Simulation summary

DFT-r2SCAN gives tetragonal Au$_2$PtIn (No. 119) a field gradient Vzz (In) of -3.50 ×10²¹ V/m², a field gradient's asymmetry (In) of 0.13, a quadrupole coupling size (In) of 65.3 MHz and a highest NQR line (In) of 10.9 MHz.